Calculated properties

KGdRu2S6 (P4/mmm)
functional: DFT (PBE)
volume of the conventional unit cell: 203.3 Å³
number of atoms in the cell: 10

orthorhombic tridymite (SiO2) (C222_1)
functional: non-SCC DFTB (tight binding)
volume of the conventional unit cell: 333.9 Å³
number of formula units Z: 8

NaInSe2 (R-3m)
functional: r2SCANh
volume of the conventional unit cell (hexagonal axes): 287.3 Å³
number of atoms in the cell: 12
volume per atom: 23.94 Å³

Ti5MnRu4 (P4/mmm)
functional: r2SCAN meta-GGA
volume of the conventional unit cell: 142.4 Å³
number of formula units Z: 1

MgNb2O6 (Amm2)
functional: MACE-MPA-0 (machine-learned potential)
volume of the conventional unit cell: 317.9 Å³
number of formula units Z: 2

Ca3BBiO3 (P63/mmc)
functional: DFT (PBEsol)
volume of the conventional unit cell (16 atoms): 292.3 Å³

Ta7Ni (I4/mmm)
functional: DFT (PBEsol)
volume of the conventional unit cell (16 atoms): 268.8 Å³

Hf4Ni7Ge6 (Im-3m)
functional: r2SCAN meta-GGA
volume of the conventional unit cell: 481.8 Å³
number of formula units Z: 2

Zr4AgIn3 (I4/mmm)
functional: r2SCAN meta-GGA
volume of the conventional unit cell (16 atoms): 342.1 Å³
volume per atom: 21.38 Å³

PaCoAs2 (P4/nmm)
functional: r2SCAN meta-GGA
volume of the conventional unit cell (Z = 2): 144.4 Å³
volume per atom: 18.05 Å³

Li3Al3Sb2Te2Br2 (P-4m2)
functional: r2SCAN+rVV10
volume of the conventional unit cell (Z = 1): 333.6 Å³

Rb2PtSe2 (Immm)
functional: SevenNet-l3i5 (machine-learned potential)
volume of the conventional unit cell (Z = 2): 306.3 Å³

Na2Te (Pnma)
functional: DFT (PBE)
volume of the conventional unit cell: 359.5 Å³
number of formula units Z: 4

B3GaN4 (P3m1)
functional: GFN1-xTB (tight binding)
volume of the conventional unit cell (Z = 1): 58.24 Å³

Co2NiAl (R3m)
functional: MEAM (force field)
volume of the conventional unit cell (hexagonal axes): 287.0 Å³
number of formula units Z: 6

Pb3Ti2O7 (Imm2)
functional: r2SCAN+rVV10
volume of the conventional unit cell: 1027 Å³
number of formula units Z: 6
volume per atom: 14.26 Å³

Zr6RhZn5 (Immm)
functional: r2SCAN meta-GGA
volume of the conventional unit cell: 438.0 Å³
number of formula units Z: 2

SrAgO2 (C2/m)
functional: BEEF-vdW
volume of the conventional unit cell: 260.0 Å³
number of formula units Z: 4
volume per atom: 16.25 Å³

Cu3Ag (Pmmn)
functional: r2SCAN meta-GGA
volume of the conventional unit cell: 103.6 Å³
number of atoms in the cell: 8

ScTiPbN (P6_3mc)
functional: DFT (PBEsol)
volume of the conventional unit cell: 126.5 Å³
number of atoms in the cell: 8

Ru5Rh3 (Im-3m)
functional: PET-OMat-S (machine-learned potential)
volume of the conventional unit cell (16 atoms): 229.0 Å³

RbKGaF5 (Pmmm)
functional: PET-MAD-S 1.6 (machine-learned potential)
volume of the conventional unit cell: 141.9 Å³
number of formula units Z: 1

BaSrHf2O6 (Cmmm)
functional: DFT (PBEsol)
volume of the conventional unit cell (20 atoms): 278.6 Å³
volume per atom: 13.93 Å³

CoNiGe2Si2 (R3m)
functional: r2SCAN meta-GGA
volume of the conventional unit cell (hexagonal axes): 247.4 Å³
number of formula units Z: 3